| formula | space group | case | functional | remark | result |
|---|---|---|---|---|---|
| LaScO3(001) covered by Bi(0001) | - | - | r2SCAN+rVV10 | this method failed a lab check: a work of adhesion's change between two substrates | ideal work of separation 0.38 J/m^2; work of adhesion (capped at twice the metal surface energy) 0.38 J/m^2; contact angle 77 ° |
| Co3YC | No. 221 | - | r²SCAN | - | Curie temperature T_C 609 K; mean-field estimate of the ordering temperature 740 K; paramagnetic Curie temperature θ_p 740 K; magnon band width 443 meV |
| ZnCuRhMg | No. 216 | - | r²SCAN | - | Fermi-level DOS projected onto Rh 4d orbitals (per eV per Rh atom) 0.53; Fermi-level DOS projected onto Cu 3d orbitals (per eV per Cu atom) 0.12; Fermi-level DOS projected onto Zn 3d orbitals (per eV per Zn atom) 0.011 |
| 2H-WS2 | P63/mmc | O on S's site next to a vacancy of W | HSE | another spin is within 0.1 eV | spin magnetic moment in the -2 charge state 0 Bohr magnetons |
| ordered NiIn0.5Ga0.5 | No. 194 | - | r²SCAN | - | calculated electronic band gap 0.0 eV |
| PtZrGe | No. 62 | (001) facet, film 7.7 angstroms in thickness | r²SCAN | - | specific surface energy 2.1 J/m^2 |
| Ni12Ca2P7 | No. 174 | - | r²SCAN | - | electron–phonon coupling constant λ 0.51; partial λ of the lowest three phonon branches relative to λ_tot 17 %; superconducting transition temperature 1.4 K; T_c (anisotropic) 1.5 K; superconducting transition temperature from the McMillan formula 1.7 K; superconducting transition temperature from the Allen–Dynes formula 1.7 K |
| C5H8N2O2 | No. 62 | - | r2SCAN+rVV10 | - | m_e*[010] 7.3 m_0; effective mass of electrons along the crystallographic c axis 18 m_0; electron effective mass m_e* along the a direction 21 m_0 |
| trirutile nickel tantalate | - | Mn dopant on a Ni site (Mn_Ni), on 1 of 4 sublattice sites | GGA-PBEsol | doubtful: the moment doesn't fit the electron count, so bands are partly filled on this k-mesh | total spin moment per cell 10.72 Bohr magnetons; highest spin moment of any atom 4.005 Bohr magnetons |
| C4H5LiO6 (lithium hydrogen tartrate) | No. 4 | electrons in the conduction band | HSE06 with spin–orbit coupling | - | S (600 K, doping 1e+18 cm⁻³) -816 uV/K; S (600 K, doping 1e+19 cm⁻³) -617 uV/K; S (600 K, doping 1e+20 cm⁻³) -419 uV/K; S (600 K, doping 1e+21 cm⁻³) -217 uV/K |
| Ni14MgY3 | No. 160 | - | r²SCAN | - | mean atomic volume 13 Å^3/atom |
| V6PtBa10O24 | No. 147 | - | r2SCAN+U | - | shear modulus 26 GPa; Young's modulus E 69 GPa |
| Mn2NiIn | F-43m | - | r²SCAN | - | μ_0M 0.058 T; DOS spin polarization at E_F -7 % |
| Nb4W2C5 | C2 | Se substituting for C (site 4 of 5), 1 in 15 | GGA-PBEsol | - | substitutional energy 3.1 eV |
| MgCa2F6 | No. 136 | - | r²SCAN | - | Ca-projected mean phonon frequency 240 cm^-1; Mg-projected mean phonon frequency 334 cm^-1; F-projected mean phonon frequency 269 cm^-1 |
| SnMn3O8 | No. 186 | - | r2SCAN+U | - | abs(m_spin) on Mn (SOC) 2.66 Bohr magnetons; total spin moment (SOC included) 9.00 μB per formula unit |
| GeTeSe | No. 1 | - | r2SCAN+rVV10 and r2SCAN | signs depend on the cell's orientation | piezoelectric stress constant (e31) 0.03 C/m2; piezoelectric stress constant (e32) 0.02 C/m2; piezoelectric stress constant (e33) 0.49 C/m2; piezoelectric stress constant (e34) 0.22 C/m2; piezoelectric stress constant (e35) -0.07 C/m2; piezoelectric stress constant (e36) -0.06 C/m2 |
| CaTeSe2 | P4/mmm | - | r2SCAN+rVV10 | - | enthalpy of formation -1.1 eV per atom |
| In0.375Ga0.625As/In0.125Al0.8125Ga0.0625As0.8125P0.1875 on In0.25Ga0.75As(001) | - | - | HSE06 with spin–orbit coupling | - | barrier height for electrons going from In0.375Ga0.625As to In0.125Al0.8125Ga0.0625As0.8125P0.1875 0.534 eV; barrier height for holes going from In0.375Ga0.625As to In0.125Al0.8125Ga0.0625As0.8125P0.1875 0.509 eV; calculated energy gap of In0.375Ga0.625As 0.770 eV; calculated energy gap of In0.125Al0.8125Ga0.0625As0.8125P0.1875 1.81 eV |
| CoVSb | No. 216 | - | r2SCAN with spin–orbit coupling | - | local orbital moment on V for spin quantisation along the a axis -0.020 Bohr magnetons; local orbital moment on Co for spin quantisation along the a axis 0.036 Bohr magnetons |
| Cu2PtSc3 | No. 164 | - | r²SCAN | - | total magnetic moment per atom 0.0 μB/atom |
| AlZn2PdSr | No. 44 | - | r²SCAN | - | C44 35.6 GPa; C55 31.9 GPa; C66 14.2 GPa |
| Cr5TlSe8 | No. 12 | - | rev-vdW-DF2 | - | spin contribution to the Cr magnetic moment 2.67 Bohr magnetons |
| C12H24MgO2 | No. 2 | hole transport | r2SCAN with spin–orbit coupling | The holes are so heavy that they may hop rather than move in bands, which the calculation assumes | S (600 K, doping 1e+18 cm⁻³) 698 uV/K; S (600 K, doping 1e+19 cm⁻³) 500 uV/K; S (600 K, doping 1e+20 cm⁻³) 299 uV/K; S (600 K, doping 1e+21 cm⁻³) 76 uV/K |